DFT results

- a-Ge0.27As0.31Se0.15S0.27: r²SCAN with HSE06's shift (remark: a learned potential made the glass) n(1550 nm) 2.970
- orthorhombic Cu2 Mn1 S3 in Fdd2, orthorhombic: r2SCAN meta-GGA dNN(Cu–S) 2.26 angstrom, dNN(Mn–S) 2.28 angstrom